Computed values

Within DFT (r2SCAN), Rh3ScP2 (C2/m) is found to have an unscreened free-carrier plasma energy ħω_p of 2.21 eV, a minimum unscreened ħω_p over polarizations of 1.12 eV, a lowest volume plasmon energy Ep of 20.60 eV, a solar absorptance of an opaque sample of 47 %, a daylight transmission at 10 nm thickness of 22 % and a bandwidth of hyperbolic dispersion of 0.00 eV.
N at the S position in Dy2OS2 (Pnma) (4c lattice site at (0.4, 0.25, 0.01) in reduced coordinates) was studied in hybrid DFT (HSE06) (remark: further charges may be stable; 4f levels left out), where its charge-state transition level (0/−) referenced to the VBM equals 0.75 eV and its charge-state transition level (0/−) under the CBM equals 2.38 eV.
Pr2Zr2O5Se2 (I4/mmm) was studied in r2SCAN shifted to the HSE06 gap (remark: 4f levels left out), where its lowest photon energy with direct absorption coefficient α_dir ≥ 1 μm⁻¹ equals 3.35 eV, its calculated absorption onset energy minus bandgap equals 0.56 eV, its lowest photon energy with direct absorption coefficient α_dir ≥ 10 μm⁻¹ equals 4.46 eV, its α_direct at λ = 589 nm equals 0.00 per μm and its theoretical maximum power conversion efficiency of a 0.5 μm thick solar cell from direct absorption equals 4.6 %.
Within r2SCAN+rVV10, Zn2TeSe (P3m1) is found to have an average phonon frequency of the Zn atoms of 144 1/cm, an average phonon frequency of the Te atoms of 121 1/cm and an average phonon frequency of the Se atoms of 150 1/cm.
Ru2CaO6 (P-31m) was studied in DFT (r2SCAN) (remark: without LO-TO splitting), where its ω_max(Γ) equals 651 1/cm.
AlCo2Nb2 (P4/mbm) was studied in DFT (r2SCAN), where its shortest Nb–Co bond length equals 2.47 Å and its shortest Co–Al bond length equals 2.69 Å.
Within r2SCAN+rVV10, C19H11BrN2O3 (P-1) is found to have a nitrogen 2p occupation number per atom of 3.8, a normalized first moment of the occupied N 2p projected density of states about the VBM of -4.55 eV, a bromine 4p occupation number per atom of 5.1 and a normalized first moment of the occupied Br 4p projected density of states about the VBM of -2.63 eV.
Ba2SiPo2S2 (P21/m) was studied in r2SCAN+rVV10, where its shortest Si–S bond length equals 2.14 Å, its shortest Si–Po bond length equals 2.60 Å and its shortest Ba–S bond length equals 3.19 Å.
A (20-1) slab of Ba2AgP2O8 (C2/m) (terminated by Ba over O, from the bulk band edges) was studied in hybrid DFT (HSE06), where its surface electron affinity (EA) equals 3.18 eV.
Within DFT (r2SCAN), D022 titanium trialuminide (I4/mmm) is found to have a ρλ product along the least favorable axis of 14.9 ×10⁻¹⁶ Ω m².
Within r2SCAN with HSE06 band edges, Mg at the Na position in TmNa2RbF6 (R3) (Wyckoff site 3a, x = 0, y = 0, z = 0.22) (remark: further charges may be stable) is found to have a ZPL for capture of a valence-band hole (initial charge state 0) of 7.44 eV, a reorganisation energy λ for hole capture by a centre of charge 0 of 1.87 eV, an avg. phonon energy (h⁺ capture at q = 0) of 34 meV, a lower bound on the Huang–Rhys factor S for hole capture in charge state 0 of 55.7, a classical hole capture barrier (q = 0) of 4.15 eV and a peak emission energy Eem for hole capture at charge 0 (if radiative) of 5.57 eV.
Within r2SCAN with HSE06 band edges, C49-TiSi2 on top of CdSe(000-1) (remark: this method failed a lab check: a barrier's change between two contacts on one III–V crystal; this method failed a lab check: a barrier's change between two nitrides or other such compounds on Si or Ge) is found to have an n-type barrier height of -0.41 eV and a p-type barrier height of 1.83 eV.
SrCuScSe3 (Cmcm) was studied in DFT (r2SCAN), where its specific isochoric heat capacity cv at T = 298 K equals 0.331 J/(g K).
Within DFT-LDA, gold(II) fluoride (Cmce) is found to have a mean density of states in a window of roughly ±0.2 eV centred on EF of 0.484 states/eV per atom.
Within r2SCAN+rVV10 with HSE06 band edges, the Nb4AlC3(0001)/IrP3(110) contact (remark: this method failed a lab check: a barrier's change between two metals on one substrate) is found to have an n-type barrier height of 0.99 eV and a p-type barrier height of -0.30 eV.
MnRh2Ir (I4/mmm) was studied in DFT (r2SCAN), where its formation energy from the elements equals -0.24 eV/atom.
Within PBEsol+D3, chalcopyrite-type CuPN2 is found to have a formation energy from the elements of -0.45 eV/atom.
AgCuIn2Se4 (I-4) was studied in r2SCAN+SOC, where its valence-band spin splitting Δv equals 0.00 meV, its valence-band spin-splitting strength αv equals 0.11 eV Å, its conduction band spin-splitting energy equals 1 meV and its conduction-band spin-splitting coefficient α equals 0.31 eV Å.
CrK2CsCl8 (P2/m) was studied in r2SCAN+U+rVV10, where its magnetic moment equals 0.18 μB/atom.
Interstitial Se in CdZnSe2 (Cm) was studied in r2SCAN+rVV10 with HSE06 band edges, where its unpaired-spin count for q = +1 equals 1 and its unpaired-spin count for q = 0 equals 0.00.
Within DFT (r2SCAN), a (001) slab of CoLaGe2 (Cmcm) (10.5 Å slab) is found to have an average nearest-neighbor distance ⟨dNN⟩ of 2.579 Å, a slab thickness between the outermost nuclei of 8.729 Å and a min. internuclear distance of 2.331 Å.
Ti2Si (I4/mcm) (with the lattice vectors of Ti2Ge) was studied in PET-OMat-S (machine-learned potential), where its Voigt–Reuss–Hill shear modulus equals 81.66 GPa, its modulus of elasticity (Hill average) equals 197.5 GPa, its C11 equals 205.3 GPa, its C12 equals 86.51 GPa, its C13 equals 60.32 GPa and its C33 equals 196.5 GPa.
Within DFT (r2SCAN), Co7W (P-6m2) is found to have a 298 K rms displacement ⟨u_c²⟩^(1/2) of tungsten atoms of 0.062 Å, a W RMS displacement ⊥ c at 298 K of 0.056 Å, a 298 K rms displacement ⟨u_c²⟩^(1/2) of cobalt atoms of 0.066 Å and a Co RMS displacement ⊥ c at 298 K of 0.066 Å.
Within hybrid DFT (HSE06), S diffusing interstitially in boron nitride (zinc-blende, net charge 0) (remark: this method missed its lab check) is found to have a migration energy Em for 3D transport of 4.88 eV.